We ran r²SCAN+U on Li3Fe3TiO8 (space group R-3m) and found that its conventional cell volume (hexagonal axes, Z = 3) is 444.1 Å³. When Ta4Pd3Au intermetallic (space group Pm, monoclinic) is calculated with r²SCAN, the conventional cell volume (8 atoms) is 134.3 Å³. We ran GGA-PBEsol on La1 N1 S2 Ti1 (space group I2_12_12_1, orthorhombic) and found that its conventional cell volume is 349.6 Å³ and its number of atoms in the cell is 20. We ran TPSS on C3 Ge1 Si3 Sn1 (space group P3m1, trigonal) and found that its conventional cell volume (Z = 1) is 113.5 Å³. We ran r²SCAN on the platinum thorium oxide Pt2ThO4 (space group I4_1/a, tetragonal) and found that its conventional cell volume (Z = 4) is 364.6 Å³. We ran GFN1-xTB (tight binding) on the indium gallium arsenide InGa2As3 (space group P6_3mc, hexagonal) and found that its conventional cell volume (Z = 2) is 294.7 Å³ and its volume per atom is 24.55 Å³. We ran PET-OMat-S (machine-learned potential) on the silver chromium sulfide AgCrS2 (space group R3m, rhombohedral) and found that its conventional cell volume (hexagonal axes) is 222.2 Å³ and its number of formula units Z is 3. When the yttrium nickel rhodium germanide Y2NiRh3Ge4 (space group P-4m2, tetragonal) is calculated with r²SCAN, the conventional cell volume (Z = 1) is 172.4 Å³.